Crystal & Space group & Method & Result \\
\hline
Ti$_4$CoAu & P4/mmm, no. 123 & r2SCAN & cobalt site moment 1.22 Bohr magnetons \\
NiTcO2 & C2/m & r2SCAN+U & nickel site moment 1.22 Bohr magnetons; technetium site moment -0.07 Bohr magnetons \\
CeCrF$_5$ & C2/c, no. 15 & r2SCAN+U & cerium site moment 0.95 Bohr magnetons; chromium site moment 3.10 Bohr magnetons \\
Sr$_6$AlIr$_2$O$_{12}$ & C2/m, no. 12 & r2SCAN & iridium site moment 0.65 Bohr magnetons \\
RbPdU$_2$S$_4$ & Cmcm, no. 63 & r2SCAN & palladium site moment -0.11 Bohr magnetons; uranium site moment 2.28 Bohr magnetons \\
Y$_6$CoSb$_2$ & P$\bar{6}$2m, no. 189 & r2SCAN+rVV10 & cobalt site moment 1.26 Bohr magnetons \\
CuNi$_2$Ti$_3$(PO$_4$)$_6$ & P1, no. 1 & r2SCAN+U & copper site moment 0.81 Bohr magnetons \\
MnCrS$_4$ & P2/m, no. 10 & r2SCAN+rVV10 & manganese site moment 3.04 Bohr magnetons; chromium site moment 2.49 Bohr magnetons \\
VFe$_5$ & P4/mmm, no. 123 & r2SCAN & vanadium site moment -1.54 Bohr magnetons \\
Ti$_2$MnPt & Fm$\bar{3}$m, no. 225 & r2SCAN & titanium site moment -0.74 Bohr magnetons; manganese site moment 2.86 Bohr magnetons; platinum site moment 0.18 Bohr magnetons \\
K4Y3USe8 & R-3m & r2SCAN+rVV10 & uranium site moment 2.62 Bohr magnetons \\
TiV$_3$O$_9$ & C2/c, no. 15 & r2SCAN & titanium site moment 0.09 Bohr magnetons \\